First-principles data

- LaCoSi2 (Cmcm): DFT (r2SCAN) unit cell volume 287.5 Å³, number of atoms in the cell 16
- Ga2ScN3 (Cmc2_1): DFT (PBEsol) cell volume V (24 atoms) 292.8 Å³, volume per atom 12.20 Å³
- Hf2ZrCr3N6 (P-62m): DFT (LDA) unit cell volume 115.5 Å³, number of formula units Z 1
- RuW2 (Cmmm): PET-OMat-S (machine-learned potential) unit-cell volume (12 atoms) 186.4 Å³
- Ga7InSe7S (P3m1): rev-vdW-DF2 unit cell volume 402.2 Å³, number of atoms in the cell 16
- Ir8Li3HgGe4 (I4/mmm): hybrid DFT (HSE06) unit cell volume (32 atoms) 440.5 Å³
- Ru2Li3NaO6 (C2/m): DFT (r2SCAN) cell volume 226.3 Å³, number of formula units Z 2
- ZrYb4N4 (P2/m): DFT (r2SCAN) unit cell volume 273.8 Å³, number of formula units Z 2
- InScY2N4 (Cmmm): PET-MAD-S 1.6 (machine-learned potential) cell volume 215.2 Å³, number of atoms in the cell 16
- D019 trititanium aluminide: r²SCAN+rVV10 volume of the conventional unit cell (8 atoms) 131.6 Å³
- Cr3GeN (P-42_1m): DFT (PBE) unit-cell volume (Z = 2) 113.4 Å³
- Bi2PtLa6 (P-62m): r²SCAN+rVV10 volume of the unit cell 290.5 Å³, number of atoms in the cell 9
- Zr3CN2 (P-3m1): PET-MAD-S 1.6 (machine-learned potential) conventional cell volume 74.89 Å³, number of atoms in the cell 6
- IrLa2Ca2 (P4/mmm): mBEEF conventional cell volume (Z = 1) 184.1 Å³, volume per atom 36.83 Å³
- half-Heusler SnAuY (F-43m): DFT (r2SCAN) unit-cell volume 300.5 Å³, number of formula units Z 4
- TaMnF7 (Imma): r²SCAN+U unit cell volume (Z = 4) 623.9 Å³
- AlInAs2 (F-43m): PET-OMAD-S (machine-learned potential) unit-cell volume 1630 Å³, number of formula units Z 16, volume per atom 25.48 Å³
- Al5P3As2 (R3m): DFT (PBE) cell volume (hexagonal axes) 656.8 Å³, number of formula units Z 3, volume per atom 21.89 Å³
- orthorhombic cesium lead bromide: DFT (r2SCAN) unit-cell volume 769.3 Å³, number of atoms in the cell 20
- diopside (calcium magnesium metasilicate): r²SCAN, at 300 K with vibrations cell volume V (Z = 4) 445.2 Å³, volume per atom 11.13 Å³
- MnCd4Se2Te3 (Imm2): DFT (r2SCAN) (remark: not the ground state) unit-cell volume 638.4 Å³, number of atoms in the cell 20, volume per atom 31.92 Å³
- Mn2BeO3 (Imm2): DFT (r2SCAN) (remark: not the ground state) unit-cell volume 130.6 Å³, number of formula units Z 2, volume per atom 10.88 Å³
- SrCuBiS3 (P21/m): DFT (r2SCAN) cell volume V 284.7 Å³, number of formula units Z 2
- C15H24N2O4 (P1): r²SCAN+rVV10 cell volume V 359.1 Å³, number of formula units Z 1
- TiZrAl4O10 (Amm2): hybrid DFT (HSE06) unit cell volume (32 atoms) 339.2 Å³
- ScBaN3 (Pm-3m): DFT (PBEsol) volume of the unit cell (5 atoms) 75.67 Å³
- RhIn2K3O6 (C2/m): DFT (r2SCAN) unit-cell volume (Z = 2) 332.2 Å³
- TaGa3 (Pm-3m): DFT (PBEsol) unit-cell volume 62.92 Å³, number of atoms in the cell 4
- orthorhombic perovskite dysprosium cobaltite: r²SCAN+U conventional cell volume 204.0 Å³, number of atoms in the cell 20, volume per atom 10.20 Å³
- Al4TeSe2S (P3m1): PET-OMAD-S+D3(BJ) (machine-learned potential) unit cell volume 190.9 Å³, number of formula units Z 1, volume per atom 23.86 Å³
- Sn3SiC4 (P-43m): DFT (r2SCAN) unit cell volume 115.5 Å³, number of formula units Z 1, volume per atom 14.44 Å³
- BeHgSi2N4 (I-4): DFT (r2SCAN) volume of the conventional unit cell 164.5 Å³, number of formula units Z 2, volume per atom 10.28 Å³